Simulation summary

crystal, symmetry, system, functional, remark, result
BN, -, "magnesium interstitial migration, hexagonal, q = +2", RPA+ on HSE06's orbitals, this method missed its lab check, migration energy within the (0 0 1) plane 0.79 eV
zinc telluride (ZnTe), -, "zirconium interstitial migration, q = +1, unpaired electrons: 3", RPA+ on HSE06's orbitals, "The search reached its limit of time before it had tried every likely hop, so a lower path is likelier than usual; If the spin changes on the way, to 1 unpaired electrons, the barrier in r2SCAN could be as low as 1.38 eV; this method missed its lab check", Em (3D) 2.10 eV
C, -, "lithium interstitial migration, diamond-cubic, q = +1", RPA+ on r2SCAN's orbitals, -, Em (3D) 1.91 eV
SiC, -, "O migration by the vacancy mechanism, 4H, on C's site, paired with a vacancy of C, charge 0", RPA+ on HSE06's orbitals, this method missed its lab check, migration energy within the (0 0 1) plane 3.22 eV
tetragonal CuBS₂, I4̄2d, "copper interstitial migration, ion charge: 1, path: the easiest", HSE06 on a learned potential's paths, -, activation energy for migration 0.10 eV
Cu2O, -, "Li migration by the interstitial mechanism, cuprite, charge +1", HSE06, this method missed its lab check, Em (3D) 0.03 eV
potassium iodide (KI), -, "iodine vacancy migration, rock-salt, q = +1", CCSD(T) embedded in RPA+, -, migration energy for a nearest-neighbour jump of 5.02 Å 0.69 eV
cubic scandium oxide (Sc₂O₃), Ia3̄, "vacancy-assisted diffusion of substitutional carbon on oxygen sites, bixbyite, q = 0", r²SCAN, -, Em (3D) 2.47 eV; highest saddle-point energy for solute jumps 2.34 eV
calcium oxide (CaO), -, "oxygen vacancy migration, q = +2", RPA+ on HSE06's orbitals, not checked against measurements, migration energy for a nearest-neighbour jump of 3.39 Å 2.00 eV
SnO2, -, "Cu migration by the interstitial mechanism, rutile, charge +2, unpaired electrons: 1", r²SCAN, this method missed its lab check, activation energy for migration along [0 0 1] 0.32 eV
brannerite-type MgV2O6, C2/m, "Mg migration by the vacancy mechanism, charge: 2, path: the easiest", r2SCAN on a learned potential's paths, -, activation energy for migration 1.06 eV
tetragonal GeO₂, P4₂/mnm, "copper interstitial migration, rutile, q = +2, unpaired electrons: 1", HSE06, -, migration barrier Em in the [0 0 1] direction 0.38 eV
hafnium zirconium oxide (HfZrO₄), Pc, "arsenic interstitial migration, ordered ferroelectric, q = +5", r²SCAN, -, migration barrier Em in the [1 0 0] direction 2.52 eV; upper-bound migration energy Em parallel to the (0 1 0) plane 2.97 eV; 3D migration energy Em (upper bound) 3.85 eV
Ge, -, "nickel interstitial migration, q = 0", RPA+ on HSE06's orbitals, The program warned of gap_may_close, Em (3D) 0.30 eV
trigonal gallium aluminum nitride (GaAlN₂), P3m1, "aluminum interstitial migration, ion charge: 3, path: the easiest", HSE06 on a learned potential's paths, -, activation energy for migration 1.26 eV
lanthanum aluminum oxide (LaAlO₃), -, "fluorine interstitial migration, rhombohedral, q = -1", CCSD(T) embedded in RPA+, this method missed its lab check, Em (3D) 0.94 eV
trigonal SiO₂, P3₂21, "vacancy-assisted diffusion of substitutional nitrogen on oxygen sites, α-quartz, q = +1", r²SCAN, "r2SCAN's barrier changed by -0.33 eV from the smaller supercell to the larger, so it may not be converged in the cell's size; In r2SCAN a form with the empty site further from the guest, or the host further rearranged, lies up to 1.1 eV below the lowest compact form; The r2SCAN search in 72 sites also met a path whose top is at only about 3.4 eV", Em (3D) 4.10 eV; highest saddle-point energy for solute jumps 4.10 eV
gallium nitride (GaN), -, "nickel interstitial migration, q = +2, unpaired electrons: 2", RPA+ on HSE06's orbitals, "In earlier runs, with structures that HSE06 relaxed itself, its barrier was 1.68 eV, so r2SCAN's may not suit this or the later methods; this method missed its lab check", migration energy within the (0 0 1) plane 1.74 eV
orthorhombic Si₂N₂O, Cmc2₁, "hydrogen interstitial migration, orthorhombic, q = -1", r²SCAN, -, migration barrier Em in the [0 1 0] direction 0.92 eV; upper-bound migration energy Em parallel to the (1 0 0) plane 1.00 eV; 3D migration energy Em (upper bound) 2.49 eV
Y3Al5O12, Ia-3d, "In migration by the interstitial mechanism, garnet, charge +1", r²SCAN, -, Em (3D) 0.43 eV
SiGe, -, "copper interstitial migration, ordered zinc-blende, q = +1", r²SCAN, "The lowest form's or the saddle's largest moves, in the smaller cell and then in HSE06, add up to over 0.8 Å, so HSE06's value is less sure", Em (3D) 0.18 eV